orthorhombic Mg₂Au₈Ga [Immm] | r²SCAN | Im ε_inter at ħω = 0.5 eV 84 | Im ε_inter at ħω = 0.75 eV 48 | Im ε_inter at ħω = 1 eV 39 | Im ε_inter at ħω = 1.25 eV 37 | Im ε_inter at ħω = 1.5 eV 24 | Im ε_inter at ħω = 2 eV 13
La3Au2Zn [P4/mmm] | r²SCAN | Im ε_inter at ħω = 0.5 eV 70 | Im ε_inter at ħω = 0.75 eV 48 | Im ε_inter at ħω = 1 eV 30 | Im ε_inter at ħω = 1.25 eV 25 | Im ε_inter at ħω = 1.5 eV 20 | Im ε_inter at ħω = 2 eV 18
tetragonal SnSb [I4mm] | r2SCAN+rVV10 | Im ε_inter at ħω = 0.5 eV 0.04 | Im ε_inter at ħω = 0.75 eV 2.8 | Im ε_inter at ħω = 1 eV 20 | Im ε_inter at ħω = 1.25 eV 19 | Im ε_inter at ħω = 1.5 eV 25 | Im ε_inter at ħω = 2 eV 25
monoclinic Ta₂S₃ [P2₁/m] | r²SCAN | Im ε_inter at ħω = 0.5 eV 33 | Im ε_inter at ħω = 0.75 eV 22 | Im ε_inter at ħω = 1 eV 17 | Im ε_inter at ħω = 1.25 eV 14 | Im ε_inter at ħω = 1.5 eV 9.0 | Im ε_inter at ħω = 2 eV 7.1
cubic Hf₃Al₃C [Fd3̄m] | r²SCAN | Im ε_inter at ħω = 3 eV 17 | Im ε_inter at ħω = 5 eV 9.9
CaRuRhSi2 [I-4m2] | r²SCAN | Im ε_inter at ħω = 3 eV 12 | Im ε_inter at ħω = 5 eV 6.1
tetragonal V₂Ir₉Pt [P4/mmm] | r²SCAN | Im ε_inter at ħω = 0.5 eV 157 | Im ε_inter at ħω = 0.75 eV 85 | Im ε_inter at ħω = 1 eV 81 | Im ε_inter at ħω = 1.25 eV 74 | Im ε_inter at ħω = 1.5 eV 59 | Im ε_inter at ħω = 2 eV 43
tetragonal EuCu₂Ge₂ [I4/mmm] | r²SCAN | Im ε_inter at ħω = 3 eV 11 | Im ε_inter at ħω = 5 eV 8.4
monoclinic Sc₃Nb₂C₄ [C2/m] | r²SCAN | Im ε_inter at ħω = 0.5 eV 50 | Im ε_inter at ħω = 0.75 eV 25 | Im ε_inter at ħω = 1 eV 15 | Im ε_inter at ħω = 1.25 eV 14 | Im ε_inter at ħω = 1.5 eV 14 | Im ε_inter at ħω = 2 eV 16
cubic MgGaAl [F4̄3m] | r²SCAN | Im ε_inter at ħω = 3 eV 32 | Im ε_inter at ħω = 5 eV 3.7
tetragonal Ag₃Zn₄Ga [P4/mmm] | r²SCAN | Im ε_inter at ħω = 3 eV 7.0 | Im ε_inter at ħω = 5 eV 2.7
tetragonal WRuZn [P4/nmm] | r²SCAN | Im ε_inter at ħω = 3 eV 31 | Im ε_inter at ħω = 5 eV 14
tetragonal MnRh₅S [P4/mmm] | r²SCAN | Im ε_inter at ħω = 3 eV 20 | Im ε_inter at ħω = 5 eV 6.7
Y2Pd2Al3 [C2/m] | r²SCAN | Im ε_inter at ħω = 3 eV 8.2 | Im ε_inter at ħω = 5 eV 7.5
cubic SrLaMg₂ [Fm3̄m] | r²SCAN | Im ε_inter at ħω = 3 eV 6.6 | Im ε_inter at ħω = 5 eV 2.9
tetragonal La₄SiAs₂ [I4̄2d] | r2SCAN+rVV10 | Im ε_inter at ħω = 3 eV 13 | Im ε_inter at ħω = 5 eV 7.9
monoclinic In₂GaSn₃ [C2/m] | r²SCAN | Im ε_inter at ħω = 0.5 eV 180 | Im ε_inter at ħω = 0.75 eV 74 | Im ε_inter at ħω = 1 eV 52 | Im ε_inter at ħω = 1.25 eV 60 | Im ε_inter at ħω = 1.5 eV 39 | Im ε_inter at ħω = 2 eV 14
Cu3Au-type LiAu₃ | r²SCAN | Im ε_inter at ħω = 0.5 eV 137 | Im ε_inter at ħω = 0.75 eV 80 | Im ε_inter at ħω = 1 eV 45 | Im ε_inter at ħω = 1.25 eV 20 | Im ε_inter at ħω = 1.5 eV 9.4 | Im ε_inter at ħω = 2 eV 3.5
Pt2AgAu [P4mm] | r²SCAN | Im ε_inter at ħω = 0.5 eV 68 | Im ε_inter at ħω = 0.75 eV 54 | Im ε_inter at ħω = 1 eV 46 | Im ε_inter at ħω = 1.25 eV 34 | Im ε_inter at ħω = 1.5 eV 26 | Im ε_inter at ħω = 2 eV 18
Ba2Pd3InSb4 [P-4m2] | r2SCAN+rVV10 | Im ε_inter at ħω = 0.5 eV 75 | Im ε_inter at ħω = 0.75 eV 34 | Im ε_inter at ħω = 1 eV 20 | Im ε_inter at ħω = 1.25 eV 14 | Im ε_inter at ħω = 1.5 eV 11 | Im ε_inter at ħω = 2 eV 11
Fe2Ni2Ga [R-3m] | r²SCAN | Im ε_inter at ħω = 0.5 eV 57 | Im ε_inter at ħω = 0.75 eV 27 | Im ε_inter at ħω = 1 eV 18 | Im ε_inter at ħω = 1.25 eV 14 | Im ε_inter at ħω = 1.5 eV 13 | Im ε_inter at ħω = 2 eV 17
tetragonal Mg₄ZnSn₃ [P4/mmm] | r²SCAN | Im ε_inter at ħω = 0.5 eV 62 | Im ε_inter at ħω = 0.75 eV 39 | Im ε_inter at ħω = 1 eV 48 | Im ε_inter at ħω = 1.25 eV 20 | Im ε_inter at ħω = 1.5 eV 15 | Im ε_inter at ħω = 2 eV 19
tetragonal LaCoNiSi₂ [I4̄m2] | r²SCAN | Im ε_inter at ħω = 0.5 eV 30 | Im ε_inter at ħω = 0.75 eV 28 | Im ε_inter at ħω = 1 eV 17 | Im ε_inter at ħω = 1.25 eV 14 | Im ε_inter at ħω = 1.5 eV 13 | Im ε_inter at ħω = 2 eV 12
Au4Zn3 [I4/mmm] | r²SCAN | Im ε_inter at ħω = 3 eV 5.1 | Im ε_inter at ħω = 5 eV 4.5